Computed values

Crystal; Symmetry; Case; Theory; AMSET thermopower at n = 10¹⁹ cm⁻³ and T = 900 K [μV/K]; AMSET-calculated power factor (PF) at 900 K, maximised over electron concentration [μW/(cm K²)]; Maximum n-type power factor along the best axis at 900 K (AMSET) [μW/(cm K²)]; AMSET n-type PF_best/PF_worst at 900 K and the optimal doping for the best axis; ZT at optimal n-type doping (T = 900 K, assumed κL)
KBaBiUO₇; Imma; temperature: 900, bands: hse06, carriers: electrons, doping: 19; AMSET without the carriers' screening of phonons (r2SCAN's bands fitted to HSE06's, with spin-orbit coupling); -606; 4.0; 11.7; 123.9; 0.32